Calculated properties

Calculations on KNiCoSe2 (space group C222) (double counting: fixed, bands: r2scan, kelvin: 600) with r2SCAN+DMFT at 600 K with a fixed double counting yield a magnetic ions' share of the states at the poorer edge of the gap by DMFT, taken as 0 if there is no gap or a wide band sets it of 0.00 %.
With HSE, we obtain for the vacancy–W complex (Va_Hf–W_Hf) in ordered Hf₀.₅Zr₀.₅O₂ (space group Pc) (ordered alloy phase) (remark: W_Hf–v_Hf(-4) may not be converged; W_Hf–v_Hf can rearrange into a lower defect; a level of W_Hf–v_Hf may be missing) a transition level above valence band (-3/-4) of 4.25 eV and a transition level below conduction band (-3/-4) of 1.33 eV.